CaCo2Cl6 (C2/m)
functional: r²SCAN+U+rVV10
energy of exfoliation: 11.3 meV/Å²
exfoliation energy E_exf: 30 meV/atom
exfoliation energy relative to a lower-energy bulk stacking: 12.9 meV/Å²
monolayer ionization potential: 7.83 eV

1T-Se2Zr
functional: r²SCAN+D4
energy of exfoliation: 14.3 meV/Å²
exfoliation energy without dispersion correction: 4.85 meV/Å²

trigonal Cr2O8Si (P-3)
functional: r²SCAN+rVV10
energy of exfoliation: 19.0 meV/Å²

trigonal Ca2Ga2S3Se2 (P-3m1)
functional: r²SCAN+rVV10
energy of exfoliation: 15.3 meV/Å²
exfoliation energy E_exf: 23 meV/atom
exfoliation energy relative to a lower-energy bulk stacking: 15.6 meV/Å²
monolayer ionization potential: 5.88 eV
monolayer electron affinity: 4.37 eV

rhombohedral BaSb2Sn2 (R-3m)
functional: r²SCAN+rVV10
energy of exfoliation: 12.8 meV/Å²
exfoliation energy E_exf: 45 meV/atom
exfoliation energy relative to a lower-energy bulk stacking: 41.9 meV/Å²